crystal; symmetry; system; method; result
ScNi2Zn3; #191; -; r2SCAN; "imaginary part of the interband dielectric function at 0.5 eV 39; imaginary part of the interband dielectric function at 0.75 eV 27; imaginary part of the interband dielectric function at 1 eV 25; imaginary part of the interband dielectric function at 1.25 eV 15; imaginary part of the interband dielectric function at 1.5 eV 14; imaginary part of the interband dielectric function at 2 eV 12"
NaInSb3As; Pnma; temperature: 300, bands: hse06, carriers: electrons, doping: 19; strained cells' stresses (r2SCAN); P-wave modulus (AMSET input) 44 GPa